We ran r²SCAN on BaFScSe<sub>2</sub> in No. 123 (300 K) and found that its size of cubic forces relative to harmonic forces in per cent for classical thermal motion is 19, its percentage contribution of four-phonon processes to the scattering of heat-carrying phonons is 12 and its off-diagonal contribution to lattice thermal conductivity in percent is 4. We ran r²SCAN+U on CaF<sub>6</sub>MgNi in No. 163 (600 K) and found that its size of cubic forces relative to harmonic forces in per cent for classical thermal motion is 30, its percentage contribution of four-phonon processes to the scattering of heat-carrying phonons is 14 and its off-diagonal contribution to lattice thermal conductivity in percent is 20. We ran r²SCAN+rVV10 on As<sub>3</sub>PSn<sub>2</sub>Zn<sub>2</sub> in No. 5 (600 K) and found that its size of cubic forces relative to harmonic forces in per cent for classical thermal motion is 25, its percentage contribution of four-phonon processes to the scattering of heat-carrying phonons is 18 and its off-diagonal contribution to lattice thermal conductivity in percent is 2. We ran r²SCAN on BaHgO2 in R-3m (at 300 K) and found that its size of cubic forces relative to harmonic forces in per cent for classical thermal motion is 21, its percentage contribution of four-phonon processes to the scattering of heat-carrying phonons is 13 and its off-diagonal contribution to lattice thermal conductivity in percent is 2. We ran r²SCAN on O<sub>6</sub>PdPtTe in No. 163 (600 K) and found that its size of cubic forces relative to harmonic forces in per cent for classical thermal motion is 18, its percentage contribution of four-phonon processes to the scattering of heat-carrying phonons is 7 and its off-diagonal contribution to lattice thermal conductivity in percent is 4. When Mg<sub>2</sub>S<sub>3</sub>Zn in No. 9 (300 K) is calculated with r²SCAN, the size of cubic forces relative to harmonic forces in per cent for classical thermal motion is 21 and the percentage contribution of four-phonon processes to the scattering of heat-carrying phonons is 8. We ran r²SCAN on O<sub>5</sub>Pb<sub>3</sub>Ti in No. 4 (300 K) and found that its size of cubic forces relative to harmonic forces in per cent for classical thermal motion is 17, its percentage contribution of four-phonon processes to the scattering of heat-carrying phonons is 15 and its off-diagonal contribution to lattice thermal conductivity in percent is 28. We ran r²SCAN on lithium tetrafluoroaurate in No. 15 (300 K) and found that its size of cubic forces relative to harmonic forces in per cent for classical thermal motion is 19, its percentage contribution of four-phonon processes to the scattering of heat-carrying phonons is 12 and its off-diagonal contribution to lattice thermal conductivity in percent is 14. When GdRbS<sub>2</sub> in No. 166 (300 K) is calculated with r²SCAN+rVV10, the size of cubic forces relative to harmonic forces in per cent for classical thermal motion is 20, the percentage contribution of four-phonon processes to the scattering of heat-carrying phonons is 10 and the off-diagonal contribution to lattice thermal conductivity in percent is 2. When SrMoO4 in P21/c (at 300 K) is calculated with r²SCAN, the size of cubic forces relative to harmonic forces in per cent for classical thermal motion is 15, the percentage contribution of four-phonon processes to the scattering of heat-carrying phonons is 29 and the off-diagonal contribution to lattice thermal conductivity in percent is 47. We ran r²SCAN+rVV10 on PtS<sub>4</sub>Sn in No. 10 (600 K) and found that its size of cubic forces relative to harmonic forces in per cent for classical thermal motion is 19, its percentage contribution of four-phonon processes to the scattering of heat-carrying phonons is 8 and its off-diagonal contribution to lattice thermal conductivity in percent is 1. When alpha-NaFeO2 in R-3m (at 300 K) is calculated with r²SCAN+U, the size of cubic forces relative to harmonic forces in per cent for classical thermal motion is 17, the percentage contribution of four-phonon processes to the scattering of heat-carrying phonons is 7 and the off-diagonal contribution to lattice thermal conductivity in percent is 2. When 4H-zinc sulfide (600 K) is calculated with r²SCAN, the size of cubic forces relative to harmonic forces in per cent for classical thermal motion is 29, the percentage contribution of four-phonon processes to the scattering of heat-carrying phonons is 30 and the off-diagonal contribution to lattice thermal conductivity in percent is 2. We ran r²SCAN on rock-salt sodium hydride (300 K) and found that its size of cubic forces relative to harmonic forces in per cent for classical thermal motion is 23, its percentage contribution of four-phonon processes to the scattering of heat-carrying phonons is 28 and its off-diagonal contribution to lattice thermal conductivity in percent is 1. When Na2[B(OH)4]Cl in P4/nmm (at 300 K) is calculated with r²SCAN, the size of cubic forces relative to harmonic forces in per cent for classical thermal motion is 17. When gadolinium tantalate in No. 13 (300 K) is calculated with r²SCAN, the size of cubic forces relative to harmonic forces in per cent for classical thermal motion is 14, the percentage contribution of four-phonon processes to the scattering of heat-carrying phonons is 4 and the off-diagonal contribution to lattice thermal conductivity in percent is 4.